At the HSE06 level, C8H12CuN6O6 (space group P-1) shows a calculated VBM–CBM gap of 3.19 eV.
At the Boltzmann equation in r2SCAN level, Al6As4O15 (space group P-1) (temperature: 300) shows a Tr(κL)/3 at 300 K from DFT (r2SCAN) and the Boltzmann transport equation of 13.64 W/(m·K), a lattice thermal conductivity along the least conductive direction at 300 K (r2SCAN) of 4.23 W/(m·K), a κph anisotropy (most conductive over least conductive direction) at T = 300 K in r2SCAN of 4.9, a r2SCAN average phonon linewidth-to-frequency ratio at 300 K of 1.2 % and a coherence fraction κC/(κP + κC) at 300 K from r2SCAN BTE calculations of 3.01 %.
According to HSE06 + SOC, electrons in La3AlS6 (space group Cmc21) has a maximum power factor per unit relaxation time (PF/τ) at 300 K of 6.1 ×10¹⁰ W/(m K² s), a maximum power factor per unit relaxation time (PF/τ) at 600 K of 14 ×10¹⁰ W/(m K² s) and a maximum power factor per unit relaxation time (PF/τ) at 900 K of 19 ×10¹⁰ W/(m K² s).
According to r2SCAN, GeAs4S8 (space group F-43m) (remark: without LO-TO splitting) has a highest-frequency Γ mode without LO–TO splitting of 370 cm^-1.
At the r2SCAN level, RaV12S16 (space group Cm) shows a hull distance of 0.0 meV atom⁻¹, an E_coh of 4.99 eV atom⁻¹, a calculated density of 4.25 g/cm³ and a formation energy with SOC of -1.374 eV atom⁻¹.
According to r2SCAN+rVV10, K2TeCl4 (space group I4/mmm) has an average Bader charge of K of 0.87 e, an average Bader charge of Te of 0.88 e and an average Bader charge of Cl of -0.65 e.
According to MACE-MPA-0 (machine-learned potential), Rh3Zn2 (space group R-3m) has a bulk elastic modulus of 135 GPa.
At the r2SCAN level, B19 AuCd (space group Pmma) shows a density of states at the Fermi level of 0.25 per eV per atom.